[DFT-r2SCAN] MgZnAl₄O₈ [#216]: cell volume V = 528.1 Å³, number of formula units Z = 4
[MACE-MPA-0+D3(BJ) (machine-learned potential)] ScHOSe [#11]: cell volume V = 111.8 Å³, number of atoms in the cell = 8, volume per atom = 13.97 Å³
[DFT-HSE06] TiPt4Au4 [Cm]: cell volume V = 290.2 Å³, number of atoms in the cell = 18
[PET-MAD-S 1.6+D3(BJ) (machine-learned potential)] ordered Sn₁.₅Si₁.₅N₄ [#174]: cell volume V (14 atoms) = 181.9 Å³
[DFT-HSE06] KLaS₂ [#166]: cell volume V (hexagonal axes) = 349.8 Å³, number of formula units Z = 3
[DFT-r2SCAN] Cd₅SSe₃Te [#160]: cell volume V (hexagonal axes) = 879.5 Å³, number of atoms in the cell = 30
[rev-vdW-DF2] Ge [#166]: cell volume V (hexagonal axes) = 282.5 Å³, number of atoms in the cell = 12
[PET-MAD-S 1.6 (machine-learned potential)] SrSi [#63]: cell volume V = 222.0 Å³, number of formula units Z = 4